Rh5Ni2 (I4/mmm), neutral Ni-on-Rh antisite (site 3 of 3), 35-atom cell
functional: DFT-PBEsol
density of states within about 0.4 eV of the Fermi level: 1.582 states/eV per atom
spin polarisation near the Fermi level: -9.83 %
net spin moment of the cell: 6.059 μB
largest spin moment on one atom: 0.456 μB